compound, space group, theory, result
U2AsON, P3m1, r2SCAN, permittivity at 633 nm (ε1) 10; permittivity at 633 nm (ε2) 7.7
C10H15NO2S, P2_1, r²SCAN+rVV10, elastic constant (C44) 8.9 GPa; elastic constant (C55) 2.8 GPa; elastic constant (C66) 4.5 GPa; elastic constant (C15) 0.4 GPa; elastic constant (C25) -1.0 GPa; elastic constant (C35) -2.3 GPa
Hf3Ge2P, Immm, r2SCAN, "electrons per atom (filled shells, Hf 5d) 3.0; band centre from the Fermi level (filled shells, Hf 5d) -3.34 eV; electrons per atom (filled shells, Ge 4s) 1.3; band centre from the Fermi level (filled shells, Ge 4s) -9.31 eV; electrons per atom (filled shells, Ge 4p) 3.1; band centre from the Fermi level (filled shells, Ge 4p) -3.01 eV"
Cu2RuS3, I4/mmm, r²SCAN+rVV10, density 6.15 g/cm³; energy above competing phases 332 meV/atom; cohesive energy 4.18 eV/atom; states at Fermi level 0.68 per eV per atom
BaCaSn2O6, Pmc2_1, r2SCAN, mean Bader charge (Ba) 1.56 e; mean Bader charge (Ca) 1.63 e; mean Bader charge (Sn) 2.57 e; mean Bader charge (O) -1.39 e
La2BiO2, I4/mmm, r2SCAN, mean Bader basin volume (La) 21.2 Å³; mean Bader basin volume (Bi) 48.3 Å³; mean Bader basin volume (O) 13.9 Å³
Mn2PtTe6, P-31m, r²SCAN+rVV10, shear modulus 18.3 GPa; Young's modulus 47.2 GPa; Poisson ratio 0.29; density 7.56 g/cm³; hydrostatic bulk modulus 34.4 GPa; universal anisotropy index 1.9
Y2Rh3Ga5, Ibam, r2SCAN, interband ε2 (3 eV) 12; interband ε2 (5 eV) 8.7